DFT results

r2SCAN+rVV10 gives C22H24Cl2N2O4 [P-1, #2] a ⟨q_Bader⟩(C) of 0.25 e, a ⟨q_Bader⟩(H) of 0.11 e, a ⟨q_Bader⟩(O) of -1.21 e, a ⟨q_Bader⟩(N) of -1.37 e and a ⟨q_Bader⟩(Cl) of -0.28 e. r²SCAN predicts that Zr4V2Zn3C3 [C2/c, #15] has a ⟨q_Bader⟩(Zr) of 1.63 e, a ⟨q_Bader⟩(V) of 1.19 e, a ⟨q_Bader⟩(Zn) of -0.93 e and a ⟨q_Bader⟩(C) of -2.04 e.